First-principles data

With r2SCAN meta-GGA, we obtain for AlBe3Pd2Ru2 (P4/mmm) a mass density of 8.39 g cm⁻³, an energy of cohesion of 4.98 eV/atom and a density of states at the Fermi level of 0.513 per eV per atom.

Calculations on AlBiF6 (Fm-3m) with r2SCAN meta-GGA yield a mass density of 4.32 g cm⁻³, an energy above the convex hull of competing phases of 72 meV/atom and an energy of cohesion of 4.56 eV/atom.

Calculations on IrLaSi2 (Cmcm) with r2SCAN meta-GGA yield a mass density of 8.26 g cm⁻³, an energy above the convex hull of competing phases of -12 meV/atom and a density of states at the Fermi level of 0.46 per eV per atom.

Calculations on LaCoSi2 (Cmcm) with DFT (PBEsol) yield a mass density of 6.06 g cm⁻³ and a density of states at the Fermi level of 0.56 per eV per atom.